First-principles data

We ran r²SCAN on Ni2ErGe2 in #139 and found that its phonon energy at which the cumulative resistivity at 77 K reaches 50% of its total is 9.7 meV. We ran r²SCAN on Ca6N3Br2Cl in #164 and found that its B/G is 1.51, its longitudinal wave velocity is 5.94 km/s, its transverse sound velocity is 3.52 km/s, its average elastic wave velocity v_m is 3.90 km/s, its θ_Debye is 429 K and its minimum lattice thermal conductivity κ_min is 0.99 W m⁻¹ K⁻¹. When Ag4AsSe3 in #9 is calculated with HSE, the calculated VBM–CBM gap is 0.0 eV. When amorphous Si82Al18 oxide is calculated with r²SCAN (remark: a learned potential made the glass), the DC dielectric constant is 4.142.